crystal	space group	method	remark	magnetic moment per formula unit [μB]
VSnO4	I41md, no. 109	r²SCAN+U	-	0.00
KNaN2O6	Pc, no. 7	r²SCANh	-	0.00
Fe3Ni5	P4/mmm	r2SCAN meta-GGA	another spin order may be lower	11.90
Sc7Ge2Te2	Imm2, no. 44	GGA-PBEsol	-	0.00
PbO2	P-62m, no. 189	GGA-PBE	-	0.00
BaMgTeSe	P63mc	HSEsol	-	0.00
CdCu2GeSe3S	Cm, no. 8	r²SCAN+rVV10	-	0.00
Cr3W2ZrN6	P312, no. 149	HSE06 hybrid DFT	doubtful; another spin order may be lower	1.83
Al2Pd2Sm	I4/mmm, no. 139	GGA-PBE	another spin order may be lower	6.01
pyrochlore Ti2Tb2O7	-	r2SCAN meta-GGA	4f moments left out	0.00
MnV2Zr3Ge3	Pmmn, no. 59	r2SCAN meta-GGA	-	0.00
CdFeNa2As2	P-4m2, no. 115	GGA-PBEsol	another spin order may be lower	3.48
Cu3KS2	C2/m, no. 12	r2SCAN meta-GGA	-	0.00
TaNd3O7	Cmcm, no. 63	HSE06 hybrid DFT	4f moments left out	0.00
AlMnGd2O6	R-3, no. 148	GGA-PBE	another spin order may be lower	18.0
CdBiO2I	I4mm, no. 107	r²SCAN+D4	-	0.00
NiAgF4	P21/c, no. 14	r²SCAN+rVV10	the magnetic order is undecided	1.00
In2ZnRh	P42/mnm, no. 136	r2SCAN meta-GGA	-	0.00
CoLi5O4	Aea2, no. 41	PBE+U	other calculations of this phase find no net moment	4.0
L21 GaMnNi2	-	AM05	-	4.0
Co2TaMg	Fm-3m, no. 225	MS1	other calculations of this phase find no net moment	1.03
RuTc3	P63/mmc, no. 194	r2SCAN meta-GGA	-	0.00
Ta2Sr4O9	P-3m1, no. 164	r2SCAN meta-GGA	-	0.00
AlPS4	P222, no. 16	optB86b-vdW	-	0.00